Calculated properties

Q: What does r²SCAN with HSE06 band edges give for W on Bi's site in Bi2W2O9 in Pbcn (remark: further charges may be stable)?
A: The average vibrational quantum for hole capture by a center of charge +2 is 77 meV, the lower-bound Huang-Rhys factor for capture of a hole by the defect with charge +2 is 9.5 and the PL band width W(300 K) for hole capture by the +2 state is 0.59 eV.

Task: estimate the DD-RSH-CAM result for a P<sub>i</sub> center in monoclinic Al<sub>7</sub>BN<sub>8</sub> in Cm, No. 8.
Answer: average phonon energy for electron capture in charge state +2 64 meV